orthorhombic Sc-Rh-Pd compound Sc2RhPd5 (No. 55) / r2SCAN meta-GGA / unscreened plasma energy of free electrons: 4.02 eV / least unscreened plasma energy over polarisations: 3.71 eV / lowest plasmon: 9.09 eV / sunlight absorbed by an opaque piece: 43 % / daylight through a 10 nm film: 14 % / width of hyperbolic range: 0.00 eV
In0.5625Ga0.4375As0.8125P0.1875/In0.125Al0.4375Ga0.4375As heterojunction on a (001) In0.375Al0.625As substrate / HSE06 + spin-orbit coupling / electron barrier from the first layer into the second: 0.512 eV / hole barrier from the first layer into the second: 0.111 eV / calculated first layer's gap: 0.830 eV / calculated second layer's gap: 1.45 eV
cubic CsMgAsO4·6H2O (No. 216), p-type conduction / r2SCAN + spin-orbit coupling (remark: The holes are so heavy that they may hop rather than move in bands, which the calculation assumes) / highest power factor over relaxation time (300 K): 14 ×10¹⁰ W/(m K² s) / highest power factor over relaxation time (600 K): 15 ×10¹⁰ W/(m K² s) / highest power factor over relaxation time (900 K): 13 ×10¹⁰ W/(m K² s)
cubic Co22B6Sb (No. 225) / r2SCAN meta-GGA / states at the Fermi level: 0.53 per eV per atom